DFT results

According to r²SCAN, melt-quenched amorphous Co0.71Mo0.05B0.24 (remark: a learned potential made the glass) has a vibrational entropy (300 K) of 2.90 k_B per atom and a zero-point energy (ZPE) of 51.6 meV/atom.

According to r²SCAN+rVV10, glassy Ge0.06Sb0.37Te0.57 (remark: a learned potential made the glass) has a vibrational entropy (300 K) of 6.04 k_B per atom and a zero-point energy (ZPE) of 17.2 meV/atom.

At the r²SCAN+rVV10 level, glassy Ge0.23As0.18Sb0.18Se0.41 (remark: a learned potential made the glass) shows a vibrational entropy (300 K) of 4.96 k_B per atom and a zero-point energy (ZPE) of 25.8 meV/atom.

At the r²SCAN+rVV10 level, glassy BCH (atomic ratio B:C:H = 30:60:10, density 1.807 g/cm³) (remark: a learned potential made the glass) shows a vibrational entropy (300 K) of 0.844 k_B per atom and a zero-point energy (ZPE) of 158 meV/atom.

According to r²SCAN+rVV10, glassy Al0.53Si0.28Li0.11Sr0.08O1.49 (remark: a learned potential made the glass) has a vibrational entropy (300 K) of 1.79 k_B per atom and a zero-point energy (ZPE) of 91.5 meV/atom.

At the r²SCAN level, melt-quenched amorphous Co0.39Fe0.21Zr0.17B0.23 (remark: a learned potential made the glass) shows a vibrational entropy (300 K) of 3.12 k_B per atom and a zero-point energy (ZPE) of 48.4 meV/atom.

At the r²SCAN+rVV10 level, glassy Si0.71Al0.23B0.06O1.855 (remark: a learned potential made the glass) shows a vibrational entropy (300 K) of 1.70 k_B per atom and a zero-point energy (ZPE) of 103 meV/atom.

According to r²SCAN+rVV10, glassy Si–N (65 at.% Si and 35 at.% N, density 2.403 g/cm³) (remark: a learned potential made the glass) has a vibrational entropy (300 K) of 1.76 k_B per atom and a zero-point energy (ZPE) of 85.9 meV/atom.

According to r²SCAN+rVV10, glassy Ta0.73Hf0.19Nb0.08O2.405 (remark: a learned potential made the glass) has a vibrational entropy (300 K) of 2.43 k_B per atom and a zero-point energy (ZPE) of 71.2 meV/atom.

At the r²SCAN+rVV10 level, glassy Ge–Se (25 at.% Ge and 75 at.% Se) (remark: a learned potential made the glass) shows a vibrational entropy (300 K) of 4.87 k_B per atom and a zero-point energy (ZPE) of 28.1 meV/atom.

According to r²SCAN+rVV10, glassy Ge0.22Sb0.13Se0.21S0.44 (remark: a learned potential made the glass) has a vibrational entropy (300 K) of 4.26 k_B per atom and a zero-point energy (ZPE) of 35.5 meV/atom.

At the r²SCAN+rVV10 level, glassy Al0.76Zr0.19Ti0.05O1.62 (remark: a learned potential made the glass) shows a vibrational entropy (300 K) of 1.71 k_B per atom and a zero-point energy (ZPE) of 85.7 meV/atom.

According to r²SCAN+rVV10, glassy Si0.72Zn0.28O1.72 (remark: a learned potential made the glass) has a vibrational entropy (300 K) of 1.97 k_B per atom and a zero-point energy (ZPE) of 94.7 meV/atom.

At the r²SCAN level, amorphous Ni50B34W10Ta6 (remark: a learned potential made the glass) shows a vibrational entropy (300 K) of 2.86 k_B per atom and a zero-point energy (ZPE) of 56.2 meV/atom.

At the r²SCAN+rVV10 level, glassy Ge0.18Sb0.45Se0.06S0.31 (remark: a learned potential made the glass) shows a vibrational entropy (300 K) of 4.77 k_B per atom and a zero-point energy (ZPE) of 28.5 meV/atom.

At the r²SCAN+rVV10 level, glassy Si0.41B0.29Ca0.16Y0.14O1.625 (remark: a learned potential made the glass) shows a vibrational entropy (300 K) of 1.89 k_B per atom and a zero-point energy (ZPE) of 99.4 meV/atom.

According to r²SCAN, amorphous Co78Zr15B7 (remark: a learned potential made the glass) has a vibrational entropy (300 K) of 3.57 k_B per atom and a zero-point energy (ZPE) of 38.3 meV/atom.

According to r²SCAN+rVV10, amorphous As32Sb31Te37 (remark: a learned potential made the glass) has a vibrational entropy (300 K) of 5.60 k_B per atom and a zero-point energy (ZPE) of 20.4 meV/atom.

According to r²SCAN+rVV10, glassy Si-N-C-H (28 at.% N, 12 at.% C and 5 at.% H, balance Si, density 2.424 g/cm³) (remark: a learned potential made the glass) has a vibrational entropy (300 K) of 1.52 k_B per atom and a zero-point energy (ZPE) of 99.6 meV/atom.

According to r²SCAN+rVV10, glassy Hf0.7Al0.22Zr0.08O1.89 (remark: a learned potential made the glass) has a vibrational entropy (300 K) of 2.25 k_B per atom and a zero-point energy (ZPE) of 72.2 meV/atom.

According to r²SCAN+rVV10, glassy Ge0.28Si0.06Sb0.07Te0.59 (remark: a learned potential made the glass) has a vibrational entropy (300 K) of 5.52 k_B per atom and a zero-point energy (ZPE) of 21.8 meV/atom.

According to r²SCAN+rVV10, glassy In0.08As0.16Te0.76 (remark: a learned potential made the glass) has a vibrational entropy (300 K) of 5.99 k_B per atom and a zero-point energy (ZPE) of 18.1 meV/atom.

At the r²SCAN+rVV10 level, glassy Si-H-C (25 at.% H and 11 at.% C, balance Si, density 2.160 g/cm³) (remark: a learned potential made the glass; the alloy has partly unmixed) shows a vibrational entropy (300 K) of 1.85 k_B per atom and a zero-point energy (ZPE) of 118 meV/atom.

At the r²SCAN+rVV10 level, amorphous In75Hf25 oxide (remark: a learned potential made the glass) shows a vibrational entropy (300 K) of 2.68 k_B per atom and a zero-point energy (ZPE) of 61.2 meV/atom.